Calculations on orthorhombic Ca₅YMg₄ [Pmmm, No. 47] with r²SCAN yield a Ca 3d contribution to N(EF) in states per eV per Ca atom of 0.77 and an Y 4d contribution to N(EF) in states per eV per Y atom of 1.20.

With r²SCAN+rVV10, we obtain for tetragonal Sc₄SbTe₃ [I4/mmm, No. 139] a Sc 3d contribution to N(EF) in states per eV per Sc atom of 1.01, a Sb 5s contribution to N(EF) in states per eV per Sb atom of 0.004, a Sb 5p contribution to N(EF) in states per eV per Sb atom of 0.069, a Te 5s contribution to N(EF) in states per eV per Te atom of 0.006 and a Te 5p contribution to N(EF) in states per eV per Te atom of 0.058.

Calculations on orthorhombic Mn₂Ni₃Ir₃ [Pmmm, No. 47] with r²SCAN yield a Mn 3d contribution to N(EF) in states per eV per Mn atom of 0.46, a Ni 3d contribution to N(EF) in states per eV per Ni atom of 0.77 and an Ir 5d contribution to N(EF) in states per eV per Ir atom of 1.04.

Calculations on tetragonal ScTiGa₂ [P4/mmm, No. 123] with r²SCAN yield a Sc 3d contribution to N(EF) in states per eV per Sc atom of 0.82, a Ti 3d contribution to N(EF) in states per eV per Ti atom of 1.28, a Ga 4s contribution to N(EF) in states per eV per Ga atom of 0.028 and a Ga 4p contribution to N(EF) in states per eV per Ga atom of 0.18.

Calculations on CsInPuSe3 [P21/m] with r²SCAN+rVV10 yield an In 5s contribution to N(EF) in states per eV per In atom of 0.12, an In 5p contribution to N(EF) in states per eV per In atom of 0.092, a Pu 6d contribution to N(EF) in states per eV per Pu atom of 0.037, a Pu 5f contribution to N(EF) in states per eV per Pu atom of 1.70 and a Se 4p contribution to N(EF) in states per eV per Se atom of 0.15.

Calculations on tetragonal SrRu₄B₄ [P4₂/n, No. 86] with r²SCAN yield a Sr 4d contribution to N(EF) in states per eV per Sr atom of 0.31, a Ru 4d contribution to N(EF) in states per eV per Ru atom of 1.36 and a B 2p contribution to N(EF) in states per eV per B atom of 0.21.

Calculations on hexagonal Ni₇Ga₂Ge₂ [P6̄m2, No. 187] with r²SCAN yield a Ni 3d contribution to N(EF) in states per eV per Ni atom of 0.43, a Ga 4s contribution to N(EF) in states per eV per Ga atom of 0.029, a Ga 4p contribution to N(EF) in states per eV per Ga atom of 0.21, a Ge 4s contribution to N(EF) in states per eV per Ge atom of 0.034 and a Ge 4p contribution to N(EF) in states per eV per Ge atom of 0.23.

Calculations on orthorhombic Zr₂Be₂Cd [Cmmm, No. 65] with r²SCAN yield a Zr 4d contribution to N(EF) in states per eV per Zr atom of 0.80 and a Cd 4d contribution to N(EF) in states per eV per Cd atom of 0.018.

With r²SCAN, we obtain for orthorhombic Sc₆Fe₂Bi [Immm, No. 71] a Sc 3d contribution to N(EF) in states per eV per Sc atom of 0.60, a Fe 3d contribution to N(EF) in states per eV per Fe atom of 0.54, a Bi 6s contribution to N(EF) in states per eV per Bi atom of 0.010 and a Bi 6p contribution to N(EF) in states per eV per Bi atom of 0.063.

With r²SCAN, we obtain for HfPd6Bi [P4/mmm] a Hf 5d contribution to N(EF) in states per eV per Hf atom of 0.38, a Pd 4d contribution to N(EF) in states per eV per Pd atom of 0.20, a Bi 6s contribution to N(EF) in states per eV per Bi atom of 0.021 and a Bi 6p contribution to N(EF) in states per eV per Bi atom of 0.92.

With r²SCAN, we obtain for orthorhombic La₄RhAu₃ [Pmm2, No. 25] a La 5d contribution to N(EF) in states per eV per La atom of 0.86, a La 4f contribution to N(EF) in states per eV per La atom of 0.096, a Rh 4d contribution to N(EF) in states per eV per Rh atom of 0.20 and an Au 5d contribution to N(EF) in states per eV per Au atom of 0.048.

With r²SCAN, we obtain for hexagonal DyMg₂Cu₉ [P6₃/mmc, No. 194] a Dy 5d contribution to N(EF) in states per eV per Dy atom of 0.91 and a Cu 3d contribution to N(EF) in states per eV per Cu atom of 0.10.

With r²SCAN, we obtain for tetragonal CaMnRhAs₂ [I4̄m2, No. 119] a Ca 3d contribution to N(EF) in states per eV per Ca atom of 0.19, a Mn 3d contribution to N(EF) in states per eV per Mn atom of 0.35, a Rh 4d contribution to N(EF) in states per eV per Rh atom of 0.63, an As 4s contribution to N(EF) in states per eV per As atom of 0.038 and an As 4p contribution to N(EF) in states per eV per As atom of 0.33.

With r²SCAN+rVV10, we obtain for trigonal ordered MnSe₁.₅S₀.₅ [P3̄m1, No. 164] a Mn 3d contribution to N(EF) in states per eV per Mn atom of 0.18, a Se 4p contribution to N(EF) in states per eV per Se atom of 0.27 and a S 3p contribution to N(EF) in states per eV per S atom of 0.22.

With r²SCAN, we obtain for AlB2-type GdB₂ a Gd 5d contribution to N(EF) in states per eV per Gd atom of 0.62, a Gd 4f contribution to N(EF) in states per eV per Gd atom of 0.040 and a B 2p contribution to N(EF) in states per eV per B atom of 0.27.

With r²SCAN, we obtain for orthorhombic PdCu₅Au₆ [Immm, No. 71] a Pd 4d contribution to N(EF) in states per eV per Pd atom of 0.24, a Cu 3d contribution to N(EF) in states per eV per Cu atom of 0.097 and an Au 5d contribution to N(EF) in states per eV per Au atom of 0.092.

Calculations on tetragonal Mg₂Ru₂Ge [P4/mbm, No. 127] with r²SCAN yield a Ru 4d contribution to N(EF) in states per eV per Ru atom of 0.95, a Ge 4s contribution to N(EF) in states per eV per Ge atom of 0.007 and a Ge 4p contribution to N(EF) in states per eV per Ge atom of 0.087.

Calculations on trigonal SrMgPt₂Ge₂ [P3̄m1, No. 164] with r²SCAN yield a Sr 4d contribution to N(EF) in states per eV per Sr atom of 0.29, a Pt 5d contribution to N(EF) in states per eV per Pt atom of 0.26, a Ge 4s contribution to N(EF) in states per eV per Ge atom of 0.033 and a Ge 4p contribution to N(EF) in states per eV per Ge atom of 0.58.

With r²SCAN, we obtain for hexagonal SmMg₂Cu₉ [P6₃/mmc, No. 194] a Sm 5d contribution to N(EF) in states per eV per Sm atom of 0.92 and a Cu 3d contribution to N(EF) in states per eV per Cu atom of 0.098.

With r²SCAN, we obtain for orthorhombic ScNi₅ [Cmmm, No. 65] a Sc 3d contribution to N(EF) in states per eV per Sc atom of 0.18 and a Ni 3d contribution to N(EF) in states per eV per Ni atom of 0.73.

With r²SCAN, we obtain for FeSi-type AuBe an Au 5d contribution to N(EF) in states per eV per Au atom of 0.085.

Calculations on La4Ir2Sn [Cmcm] with r²SCAN yield a La 5d contribution to N(EF) in states per eV per La atom of 0.80, a La 4f contribution to N(EF) in states per eV per La atom of 0.071, an Ir 5d contribution to N(EF) in states per eV per Ir atom of 0.11, a Sn 5s contribution to N(EF) in states per eV per Sn atom of 0.018 and a Sn 5p contribution to N(EF) in states per eV per Sn atom of 0.49.

With r²SCAN, we obtain for trigonal Y₃SbS₂ [P3̄m1, No. 164] an Y 4d contribution to N(EF) in states per eV per Y atom of 0.56, a Sb 5s contribution to N(EF) in states per eV per Sb atom of 0.005, a Sb 5p contribution to N(EF) in states per eV per Sb atom of 0.093 and a S 3p contribution to N(EF) in states per eV per S atom of 0.059.

Calculations on tetragonal Cr₃Rh₄Ga [I4/mmm, No. 139] with r²SCAN yield a Cr 3d contribution to N(EF) in states per eV per Cr atom of 1.16, a Rh 4d contribution to N(EF) in states per eV per Rh atom of 0.77, a Ga 4s contribution to N(EF) in states per eV per Ga atom of 0.17 and a Ga 4p contribution to N(EF) in states per eV per Ga atom of 0.28.